Simulation summary

Formula & Space group & Method & Energy separation ΔE to the next valence band [eV] \\
\hline
monoclinic BeCs$_{2}$Br$_{4}$ & P2$_{1}$/m, #11 & r²SCAN+rVV10 & 0.01 \\
C4H20I8N2O4Sb2 & P21/c & r²SCAN+rVV10 & 0.40 \\
Y7RhBr12 & R-3 & r²SCAN+rVV10 & 0.00 \\
tetragonal bismuth oxybromide & - & r²SCAN+rVV10 & 0.08 \\
brannerite-type zinc metavanadate & C2/m, #12 & r2SCAN & 0.54 \\
rhombohedral ErTb$_{3}$Li$_{4}$S$_{8}$ & R$\bar{3}$m, #166 & r2SCAN & 0.06 \\
orthorhombic Y$_{2}$SeS$_{2}$ & Immm, #71 & r²SCAN+rVV10 & 0.10 \\
Sr2ICl3 & Amm2 & r²SCAN+rVV10 & 0.01 \\
tetragonal Sn$_{2}$CaS$_{3}$ & I4/mmm, #139 & r2SCAN & 0.25 \\
triclinic C$_{15}$H$_{11}$NOS$_{2}$ & P$\bar{1}$, #2 & r²SCAN+rVV10 & 0.11 \\
tetragonal AgLaSe$_{2}$ & P$\bar{4}$2$_{1}$m, #113 & r²SCAN+rVV10 & 0.34 \\
rhombohedral MoCu$_{3}$O$_{3}$F$_{3}$ & R3, #146 & r2SCAN & 0.00 \\
monoclinic AlYSe$_{3}$ & Pm, #6 & r²SCAN+rVV10 & 0.01 \\
tetragonal Zn$_{4}$KAs$_{2}$P & P4/mmm, #123 & r2SCAN & 0.00 \\
triclinic C$_{22}$H$_{12}$N$_{2}$O$_{2}$S & P$\bar{1}$, #2 & r²SCAN+rVV10 & 0.13 \\
KAlTi2O6 & C2/c & r2SCAN & 0.00 \\
monoclinic NdRbSiSe$_{4}$ & P2$_{1}$/m, #11 & r²SCAN+rVV10 & 0.13 \\
trigonal ScCaRbBr$_{6}$ & P$\bar{3}$1c, #163 & r²SCAN+rVV10 & 0.00 \\
rhombohedral UTl$_{6}$O$_{12}$ & R$\bar{3}$, #148 & r2SCAN & 0.04 \\
rhombohedral BiLiSe$_{2}$ & R$\bar{3}$m, #166 & r2SCAN & 0.71 \\
K4In2Si8O21 & P21/c & r2SCAN & 0.00 \\
orthorhombic LuSeF & Pnma, #62 & r2SCAN & 0.36 \\
orthorhombic SrLiRb$_{2}$Cl$_{5}$ & Cmc2$_{1}$, #36 & r²SCAN+rVV10 & 0.00 \\
orthorhombic Zn$_{2}$MgCl$_{6}$ & Ibam, #72 & r²SCAN+rVV10 & 0.00 \\